We ran r²SCAN+rVV10 on In6P3BiSb2 [P3m1, no. 156] (remark: doubtful: it includes the strain energy of another functional's geometry) and found that its formation energy is -0.17 eV/atom. We ran r²SCAN on GaAsO3 [Cm, no. 8] and found that its formation energy is -1.59 eV/atom. We ran HSE06 on Hg2GePbBi4 [I-4, no. 82] and found that its formation energy is 0.16 eV/atom. We ran optB88-vdW on Zr2SSeTe2 [Pm] and found that its formation energy is -1.30 eV/atom. We ran LDA on ordered Ga0.625Al0.375As [P3m1, no. 156] and found that its formation energy is -0.38 eV/atom. We ran r²SCAN+rVV10 on C18H17NO [P-1, no. 2] and found that its formation energy is -0.07 eV/atom. We ran SCAN on Ta5Sn [Cmmm, no. 65] (remark: doubtful: it includes the strain energy of another functional's geometry) and found that its formation energy is -0.04 eV/atom. We ran r²SCAN on Ba4Sr4Ca5 [I4/m, no. 87] and found that its formation energy is 0.04 eV/atom. We ran r²SCAN+rVV10 on FrSmZnSe3 [Cmcm, no. 63] and found that its formation energy is -1.63 eV/atom. We ran PBEsol on ordered Cs0.5K0.5H [R3m, no. 160] and found that its formation energy is -0.19 eV/atom. When MnPt5Bi [P4/mmm] is calculated with r²SCAN, the formation energy is -0.33 eV/atom. We ran HSE06 on RhPdNi2Ge2 [P4mm] (remark: doubtful: it includes the strain energy of another functional's geometry) and found that its formation energy is -0.57 eV/atom. When Li4ZrRuO6 [C2, no. 5] is calculated with r²SCAN, the formation energy is -2.30 eV/atom. We ran vdW-DF-C09 on CdNbIr2 [P4/mmm, no. 123] and found that its formation energy is -0.26 eV/atom. When Zn3AuGaS5 [P1, no. 1] is calculated with r²SCAN, the formation energy is -0.76 eV/atom. When Mg3PdAu4 [P4/mmm, no. 123] is calculated with r²SCAN, the formation energy is -0.53 eV/atom. When BiInO3 [R3c] is calculated with PBEsol, the formation energy is -1.43 eV/atom. We ran r²SCAN+rVV10 on ordered Mg0.25Cd0.75Br2 [R-3m, no. 166] and found that its formation energy is -1.21 eV/atom. We ran HSE06 on Ru7Co [Fm-3m, no. 225] and found that its formation energy is 0.30 eV/atom. When Mg3Cd2ZnSe6 [P3m1, no. 156] is calculated with HSE06, the formation energy is -1.09 eV/atom. When Sr2CaCu [Cmcm, no. 63] is calculated with r²SCAN, the formation energy is 0.02 eV/atom. We ran r²SCAN on MgCu2Zn10 [Fmmm, no. 69] and found that its formation energy is -0.06 eV/atom. We ran r²SCAN on MgCuP [F-43m] and found that its formation energy is -0.45 eV/atom. We ran r²SCAN on V6Mo [C2/m, no. 12] and found that its formation energy is -0.05 eV/atom.